Simulation summary

Zn4TeSe3 (space group P-43m) was studied in r2SCAN+rVV10, where its Zn 3d orbital occupancy per atom equals 10, its normalized first moment of the occupied Zn 3d projected density of states about the VBM equals -6.62 eV, its Te 5s orbital occupancy per atom equals 1.9, its normalized first moment of the occupied Te 5s projected density of states about the VBM equals -11.00 eV, its Te 5p orbital occupancy per atom equals 5.1 and its normalized first moment of the occupied Te 5p projected density of states about the VBM equals -2.16 eV.

ordered In0.5Ga2.5Sn2 (space group #123) was studied in r²SCAN, where its In 5s orbital occupancy per atom equals 1.2, its occupied In 5s band centre relative to EF equals -4.51 eV, its In 5p orbital occupancy per atom equals 1.6, its occupied In 5p band centre relative to EF equals -4.14 eV, its Ga 4s orbital occupancy per atom equals 1.4 and its occupied Ga 4s band centre relative to EF equals -5.04 eV.

Within r²SCAN, LiMo2SbO8 (space group #15) is found to have an O 2p orbital occupancy per atom of 4.8 and a normalized first moment of the occupied O 2p projected density of states about the VBM of -3.24 eV.

Ca10InNb5O24 (space group #1) was studied in r²SCAN, where its In 5s orbital occupancy per atom equals 0.6, its normalized first moment of the occupied In 5s projected density of states about the VBM equals -5.04 eV, its In 5p orbital occupancy per atom equals 0.7, its normalized first moment of the occupied In 5p projected density of states about the VBM equals -3.12 eV, its Nb 4d orbital occupancy per atom equals 2.6 and its normalized first moment of the occupied Nb 4d projected density of states about the VBM equals -3.37 eV.

La3Y5O12 (space group P1) was studied in r²SCAN, where its O 2p orbital occupancy per atom equals 4.9 and its normalized first moment of the occupied O 2p projected density of states about the VBM equals -1.34 eV.

Fr2NbI2Br4 (space group #139) was studied in r2SCAN+rVV10, where its Nb 4d orbital occupancy per atom equals 3.7, its I 5p orbital occupancy per atom equals 5.4, its normalized first moment of the occupied I 5p projected density of states about the VBM equals -2.33 eV, its Br 4p orbital occupancy per atom equals 5.4 and its normalized first moment of the occupied Br 4p projected density of states about the VBM equals -3.26 eV.

Within r²SCAN, BaYAuS3 (space group #63) is found to have a Ba 5p orbital occupancy per atom of 6.0, a normalized first moment of the occupied Ba 5p projected density of states about the VBM of -12.76 eV, an Y 4d orbital occupancy per atom of 1.8, an Au 5d orbital occupancy per atom of 9.6, a normalized first moment of the occupied Au 5d projected density of states about the VBM of -3.70 eV and a S 3p orbital occupancy per atom of 5.0.

Zr3Ni4Ge4 (space group Immm) was studied in r²SCAN, where its Ge 4p orbital occupancy per atom equals 3.1 and its occupied Ge 4p band centre relative to EF equals -3.80 eV.

Within r2SCAN+rVV10, LiInTe2 (space group Pna21) is found to have an In 5s orbital occupancy per atom of 1.1, a normalized first moment of the occupied In 5s projected density of states about the VBM of -5.61 eV, an In 5p orbital occupancy per atom of 1.7, a Te 5s orbital occupancy per atom of 1.7, a normalized first moment of the occupied Te 5s projected density of states about the VBM of -10.31 eV and a Te 5p orbital occupancy per atom of 4.6.

Mg4IrAu3 (space group P4/mmm) was studied in r²SCAN, where its Ir 5d orbital occupancy per atom equals 8.6, its occupied Ir 5d band centre relative to EF equals -2.15 eV, its Au 5d orbital occupancy per atom equals 9.8 and its occupied Au 5d band centre relative to EF equals -5.05 eV.

Within r²SCAN, LiH3F4 (space group #167) is found to have a H 1s orbital occupancy per atom of 0.3, a normalized first moment of the occupied H 1s projected density of states about the VBM of -5.28 eV, a F 2p orbital occupancy per atom of 5.6 and a normalized first moment of the occupied F 2p projected density of states about the VBM of -1.73 eV.

Within r²SCAN, RbNpO4 (space group #14) is found to have a Rb 4p orbital occupancy per atom of 6.0, a normalized first moment of the occupied Rb 4p projected density of states about the VBM of -8.94 eV, a Np 6d orbital occupancy per atom of 1.7, a normalized first moment of the occupied Np 6d projected density of states about the VBM of -3.38 eV, a Np 5f orbital occupancy per atom of 3.6 and a normalized first moment of the occupied Np 5f projected density of states about the VBM of -1.99 eV.

Within r2SCAN+U, CrTa2O5N (space group #7) is found to have a Cr 3d orbital occupancy per atom of 4.1, a normalized first moment of the occupied Cr 3d projected density of states about the VBM of -2.23 eV, a Ta 5d orbital occupancy per atom of 2.3, a normalized first moment of the occupied Ta 5d projected density of states about the VBM of -4.44 eV, an O 2p orbital occupancy per atom of 4.9 and a normalized first moment of the occupied O 2p projected density of states about the VBM of -3.60 eV.

Ba2Rh4InSb3 (space group #115) was studied in r²SCAN, where its In 5p orbital occupancy per atom equals 2.0, its Sb 5s orbital occupancy per atom equals 1.6, its occupied Sb 5s band centre relative to EF equals -9.88 eV, its Sb 5p orbital occupancy per atom equals 3.6 and its occupied Sb 5p band centre relative to EF equals -3.45 eV.

Rb2Cd3SnP4 (space group Cm) was studied in r2SCAN+rVV10, where its Sn 5p orbital occupancy per atom equals 2.3, its P 3p orbital occupancy per atom equals 4.4 and its occupied P 3p band centre relative to EF equals -2.28 eV.

Within r²SCAN, Gd2Cu2Tl (space group #65) is found to have a Gd 5d orbital occupancy per atom of 2.2, an occupied Gd 5d band centre relative to EF of -2.11 eV, a Gd 4f orbital occupancy per atom of 7.0, an occupied Gd 4f band centre relative to EF of -5.55 eV, a Cu 3d orbital occupancy per atom of 9.7 and an occupied Cu 3d band centre relative to EF of -3.33 eV.

Sc4Ag3Ga (space group #166) was studied in r²SCAN, where its Sc 3d orbital occupancy per atom equals 1.8, its occupied Sc 3d band centre relative to EF equals -1.80 eV, its Ag 4d orbital occupancy per atom equals 9.7, its occupied Ag 4d band centre relative to EF equals -5.37 eV, its Ga 4s orbital occupancy per atom equals 1.3 and its occupied Ga 4s band centre relative to EF equals -6.50 eV.

C19H12N2O2S (space group #2) was studied in r2SCAN+rVV10, where its C 2p orbital occupancy per atom equals 2.8, its normalized first moment of the occupied C 2p projected density of states about the VBM equals -4.99 eV, its H 1s orbital occupancy per atom equals 0.7, its normalized first moment of the occupied H 1s projected density of states about the VBM equals -6.04 eV, its O 2p orbital occupancy per atom equals 4.4 and its normalized first moment of the occupied O 2p projected density of states about the VBM equals -4.08 eV.

HfTiNi4Al2 (space group P-6m2) was studied in r²SCAN, where its Al 3p orbital occupancy per atom equals 2.6 and its occupied Al 3p band centre relative to EF equals -3.12 eV.

Within r²SCAN, La2Ni3AgGa4 (space group #115) is found to have a La 5d orbital occupancy per atom of 2.2, an occupied La 5d band centre relative to EF of -2.44 eV, a La 4f orbital occupancy per atom of 0.2, an occupied La 4f band centre relative to EF of -1.56 eV, a Ni 3d orbital occupancy per atom of 8.9 and an occupied Ni 3d band centre relative to EF of -1.68 eV.

Within r²SCAN, FeNi14Al (space group #38) is found to have a Fe 3d orbital occupancy per atom of 6.6, an occupied Fe 3d band centre relative to EF of -3.48 eV, a Ni 3d orbital occupancy per atom of 8.8, an occupied Ni 3d band centre relative to EF of -2.32 eV, an Al 3p orbital occupancy per atom of 2.7 and an occupied Al 3p band centre relative to EF of -4.51 eV.

Within r2SCAN+rVV10, Cs6CdCl8 (space group #225) is found to have a Cs 5p orbital occupancy per atom of 6.0, a normalized first moment of the occupied Cs 5p projected density of states about the VBM of -6.02 eV, a Cd 4d orbital occupancy per atom of 10, a normalized first moment of the occupied Cd 4d projected density of states about the VBM of -5.91 eV, a Cl 3p orbital occupancy per atom of 5.8 and a normalized first moment of the occupied Cl 3p projected density of states about the VBM of -0.56 eV.

Ni3Ir (space group #59) was studied in r²SCAN, where its Ni 3d orbital occupancy per atom equals 8.8, its occupied Ni 3d band centre relative to EF equals -2.34 eV, its Ir 5d orbital occupancy per atom equals 8.1 and its occupied Ir 5d band centre relative to EF equals -3.60 eV.

Cr4Rh5Ir4 (space group #87) was studied in r²SCAN, where its Cr 3d orbital occupancy per atom equals 4.9, its occupied Cr 3d band centre relative to EF equals -2.17 eV, its Rh 4d orbital occupancy per atom equals 8.2, its occupied Rh 4d band centre relative to EF equals -3.15 eV, its Ir 5d orbital occupancy per atom equals 7.9 and its occupied Ir 5d band centre relative to EF equals -3.52 eV.